Calculated properties

When the (100) Ga2Rh2Sr surface [P4/nmm, no. 129] (8.7 Å thick film) is calculated with r²SCAN+SOC, the work function is 3.71 eV. When C2MoY [Pnma, no. 62] is calculated with r²SCAN, the states at the Fermi level per eV per atom of its element (Y 4d) is 0.29, the states at the Fermi level per eV per atom of its element (Mo 4d) is 0.61 and the states at the Fermi level per eV per atom of its element (C 2p) is 0.19. When a H interstitial in rock-salt CaSe is calculated with r²SCAN+rVV10 with HSE06 band edges, the emission width at 300 K (electron capture at charge 0) is 0.49 eV. We ran r²SCAN on Ag2Ba2F7 [C2/m, no. 12] and found that its mean Bader charge (Ag) is 1.01 e, its mean Bader charge (Ba) is 1.71 e and its mean Bader charge (F) is -0.78 e. We ran r²SCAN on Ag2AuCu2Zn2 [C2/m, no. 12] and found that its field gradient Vzz (Zn) is 1.93 ×10²¹ V/m², its field gradient's asymmetry (Zn) is 0.43, its quadrupole coupling size (Zn) is 5.70 MHz and its highest NQR line (Zn) is 1.65 MHz. We ran r²SCAN on Ca3Ga2Pt4 [C2/m, no. 12] and found that its mean Bader charge (Ca) is 1.42 e, its mean Bader charge (Pt) is -1.24 e and its mean Bader charge (Ga) is 0.34 e. We ran SevenNet-0 (machine-learned potential) on Ga3Hf4V [I4/mcm, no. 140] and found that its elastic constant C44 is 16.77 GPa, its Poisson's ratio (Hill average) is 0.428, its longitudinal speed of sound in a polycrystal is 3.674 km/s, its transverse speed of sound in a polycrystal is 1.301 km/s and its elastic Debye temperature is 166.8 K. When B2Ru [Pmmn, no. 59] is calculated with mBEEF, the density of states within about 0.2 eV of the Fermi level is 0.186 states/eV per atom. When FeGe2LaRu [I-4m2, no. 119] is calculated with r²SCAN+SOC, the orbital moments (spins along [1 0 0.01], Fe) is 0.078 μB and the orbital moments (spins along [1 0 0.01], Ru) is 0.004 μB. When O3Sb2 [C2/m, no. 12] is calculated with r²SCAN+rVV10, the hole density of states mass is 0.53 m_e, the effective density of valence states at 300 K is 9.7e+18 per cm³ and the distance to the next valence band is 2.04 eV. When Mg2AlSbN4 [Pmn21] is calculated with r²SCAN, the formation energy is -0.81 eV per atom. When VBr2·2H2O [C2/m, no. 12] is calculated with r²SCAN+U+rVV10, the theoretical band gap is 2.82 eV. When InLaNiRh [Pmma, no. 51] is calculated with r²SCAN, the quadrupole coupling size (Ni) is 14.4 MHz, the highest NQR line (Ni) is 7.22 MHz, the field gradient Vzz (Rh) is -8.61 ×10²¹ V/m², the field gradient's asymmetry (Rh) is 0.68, the field gradient Vzz (In) is 9.83 ×10²¹ V/m² and the field gradient's asymmetry (In) is 0.45. When Lu3Ge4 [Cmcm] is calculated with r²SCAN, the reflectance (450 nm) is 51 %, the reflectance (550 nm) is 52 %, the reflectance (633 nm) is 54 % and the reflectance (650 nm) is 54 %. When Ca8PdAu5 [I-4] is calculated with r²SCAN, the mean Bader basin volume (Ca) is 15.0 Å³, the mean Bader basin volume (Pd) is 40.2 Å³ and the mean Bader basin volume (Au) is 41.3 Å³. When La3NiRh [C2/m, no. 12] is calculated with r²SCAN, the elastic constant (C44) is 1.4 GPa, the elastic constant (C55) is 11.2 GPa, the elastic constant (C66) is 18.9 GPa, the elastic constant (C15) is -0.1 GPa, the elastic constant (C25) is -2.3 GPa and the elastic constant (C35) is -5.5 GPa. When a neutral vacancy on the Mn sublattice in AlMnSc [Imma, no. 74] (μ_Mn at the Mn-rich limit) is calculated with r²SCAN, the formation energy is 1.75 eV. When Cu2HK3O14P4 [P-1, no. 2] is calculated with HSE06, the electronic permittivity is 2.49, the refractive index is 1.58, the birefringence is 0.118, the reflectance below the gap is 0.050 and the electronic polarisability is 25.6 Å³ per formula unit. We ran r²SCAN+SOC on FeMoSb [F-43m, no. 216] and found that its orbital moments (spins along a, Mo) is -0.025 μB and its orbital moments (spins along a, Fe) is 0.006 μB. When AsB2Ir5Mg2 [P4/mbm, no. 127] is calculated with r²SCAN, the field gradient Vzz (Mg) is 0.86 ×10²¹ V/m², the field gradient's asymmetry (Mg) is 0.01, the quadrupole coupling size (Mg) is 4.15 MHz, the highest NQR line (Mg) is 1.24 MHz, the field gradient Vzz (B) is 0.39 ×10²¹ V/m² and the field gradient's asymmetry (B) is 0.79. We ran LDA on RhCuGa2 [I-4m2] and found that its formation energy is -0.41 eV per atom. We ran r²SCAN on F13Na5Zr2 [C2/m, no. 12] and found that its theoretical band gap is 7.04 eV. When O9P3V [Cc, no. 9] is calculated with r²SCAN+U, the electron mass (along c) is 11 m_e and the electron mass (along b) is 30 m_e. When F15MnNa5Zr2 [Cmcm, no. 63] is calculated with r²SCAN+U, the mean field temperature is 28 K, the Curie Weiss temperature is -28 K, the magnon bandwidth is 2.9 meV and the fastest magnon speed is 1.6 km/s. We ran PBEsol on ScSe2Y [P4/mmm, no. 123] and found that its bulk modulus is 88 GPa. We ran r²SCAN+rVV10 on AlBa2Cu [R3m, no. 160] and found that its layer thickness between outermost nuclei is 4.15 Å, its layer strain when freed is 2.2 %, its layer spacing in the crystal is 8.76 Å and its shortest contact between layers is 5.05 Å. We ran GLLB-SC on B2SbAs [Cm] (remark: doubtful) and found that its mean electron effective mass is 0.28 electron masses. We ran r²SCAN on Zr2InC MAX phase [P63/mmc] and found that its elastic constant C33 is 233.3 GPa, its elastic constant C44 is 80.27 GPa, its Poisson's ratio (Hill average) is 0.211, its longitudinal speed of sound in a polycrystal is 5.948 km/s, its transverse speed of sound in a polycrystal is 3.598 km/s and its elastic Debye temperature is 448.4 K. We ran r²SCAN on Mo3NiSe8 [R-3, no. 148] (remark: doubtful) and found that its lowest optical phonon at the zone centre (negative if imaginary) is 94.37 cm⁻¹. We ran r²SCAN+rVV10 on Ca3NiSr [P-1, no. 2] and found that its magnetisation is 0.012 T and its spin polarisation at Fermi level is 5 %. We ran PBEsol on CrTi2HfN4 [Cmmm] (+0.5% uniaxial strain along [010]) and found that its longest distance from Ti to its first shell of neighbours is 2.131 Å and its mean transverse strain is -0.082 %. We ran r²SCAN+rVV10 on SrCl2·2H2O [C2/c, no. 15] and found that its rms displacement along one axis at 0 K (Sr) is 0.049 Å, its rms displacement along one axis at 0 K (O) is 0.073 Å, its rms displacement along one axis at 0 K (H) is 0.148 Å and its rms displacement along one axis at 0 K (Cl) is 0.062 Å.